| Compound | Symmetry | Functional | Result |
|---|---|---|---|
| CuFeIrO6 | C2/c | r2SCAN+U | absolute local spin moment on Cu including SOC 0.68 Bohr magnetons; absolute local spin moment on Fe including SOC 3.43 Bohr magnetons; absolute local spin moment on Ir including SOC 0.82 Bohr magnetons; absolute local spin moment on O including SOC 0.19 Bohr magnetons |
| Br3F5Pu3 | P-62m | r2SCAN+rVV10 | absolute local spin moment on Pu including SOC 4.53 Bohr magnetons; net spin magnetisation including spin-orbit coupling 15.56 μB per formula unit |